compound, space group, case, method, remark, result
trigonal VSnRbCl₆, P312, -, HSE06, -, largest sphere-integrated V moment magnitude 1.77 μB
monoclinic Sc₈P₃Se₄, C2/m, -, r2SCAN, -, imaginary dielectric function ε_2 (interband only) at 3 eV 7.2; imaginary dielectric function ε_2 (interband only) at 5 eV 8.0
monoclinic V₂GaCrO₈, C2/m, -, PBEsol+SOC, -, magnetic moment 0.2 μ_B/atom
theta-alumina, -, "Si at the Al position, on the 4i (0.09, 0, 0.3) site", r2SCAN with HSE06 band edges, further charges may be stable, number of singly occupied orbitals in the +1 charge state 0.00; number of singly occupied orbitals in the 0 charge state 1
CrSiTe4, C2/m, -, r2SCAN+rVV10, -, closest Cr–Te contact distance 2.69 Å; closest Si–Te contact distance 2.69 Å
Ag4Zn2TiGeS8, C2, -, r2SCAN, -, enthalpy of formation -0.7 eV/atom
tetragonal Sc₃C₄, P4/mnc, 300 K, r2SCAN, "metallic, and in good metals electrons carry most of the heat; the lattice part leaves out scattering by electrons, so may be too high", a-axis lattice thermal conductivity 8.8 W/m-K; lattice thermal conductivity along the b axis 8.8 W/m-K; κ_L along c 5.5 W/m-K
AlSnBrCl4, C2/m, -, r2SCAN+rVV10, -, "m*_DOS,h 2.2 m_0; effective valence band density of states (300 K) 8.3e+19 cm^-3; energy offset between the first and second valence bands 0.22 eV"
monoclinic BeBaSiO₄, Cm, -, r2SCAN shifted to the HSE06 gap, -, refractive index n (λ → ∞) 1.66; ε_∞ 2.75; refractive index at a wavelength of 589 nm 1.67; optical birefringence (λ → ∞) 0.016; birefringence at 589 nm 0.016; Abbe value 68
MoSe₂ monolayer/NbS₂, -, -, r2SCAN+rVV10 with HSE06 band edges, "this method failed a lab check: a barrier's change between two contacts, against spectra", φ_Bn 1.75 eV; φ_Bp 0.0510 eV
trigonal ordered Mg₀.₅Zn₀.₅O, P3m1, H at an interstitial site, r2SCAN with HSE06 band edges, further charges may be stable, (+1/−1) level relative to the valence band maximum 3.44 eV; (+1/−1) level's depth below the conduction band minimum 0.10 eV
trigonal SrBa₂O₃(101̄1) surface, P3̄m1, "outermost layer half a layer of Ba, subsurface O and Ba, from the bulk band edges", HSE06, -, valence band maximum below the vacuum level 3.5 eV
rhombohedral AuNaH₂, R3̄m, -, LDA, doubtful: it relaxed to a cell whose proportions differ from the given one's by over 8%, average volume per atom 13 Å^3/atom
monoclinic PtCr₃P₄, Pm, -, r2SCAN, -, enthalpy of formation -0.5 eV/atom
monoclinic NH₄PO₂N₂H₄, P2₁/c, -, r2SCAN+rVV10, -, stiffness coefficient c46 -1.4 GPa
Ba2CaF6, Immm, -, r2SCAN, without LO-TO splitting, highest optical phonon frequency at Γ 336 cm^-1